Calculated properties

According to DFT (r2SCAN), RuIrS$_{4}$ (P2$_{1}$/c) has an E$_{hull}$ of 71 meV per atom, a cohesive energy of 4.75 eV atom⁻¹, a DOS at the Fermi level of 0.41 per eV per atom, an unrenormalized Sommerfeld coefficient γ$_{0}$ of 5.76 mJ/(mol K²), a density of 7.69 g/cm^3 and a formation energy with SOC of -0.537 eV atom⁻¹. At the DFT (r2SCAN) level, LaMg$_{2}$ (P6/mmm) shows an E$_{hull}$ of 32 meV per atom, a cohesive energy of 2.57 eV atom⁻¹, a DOS at the Fermi level of 0.80 per eV per atom, an unrenormalized Sommerfeld coefficient γ$_{0}$ of 5.67 mJ/(mol K²) and a density of 3.65 g/cm^3. In experiments on LaMg2 (Fd-3m), the Sommerfeld coefficient is 12.69 mJ/(mol K²) and the density is 3.677 g/cm³. According to DFT (r2SCAN), Nb$_{3}$CoAl$_{3}$Ge$_{2}$ (P$\bar{6}$2m) has an E$_{hull}$ of 99 meV per atom, a cohesive energy of 5.13 eV atom⁻¹, a DOS at the Fermi level of 0.28 per eV per atom, an unrenormalized Sommerfeld coefficient γ$_{0}$ of 6.03 mJ/(mol K²) and a density of 6.87 g/cm^3. At the DFT (r2SCAN) level, CoNiPt (P2$_{1}$/m) shows an E$_{hull}$ of 92 meV per atom, a cohesive energy of 5.05 eV atom⁻¹, a DOS at the Fermi level of 0.95 per eV per atom, an unrenormalized Sommerfeld coefficient γ$_{0}$ of 6.75 mJ/(mol K²), a density of 13.86 g/cm^3 and a formation energy with SOC of -0.026 eV atom⁻¹.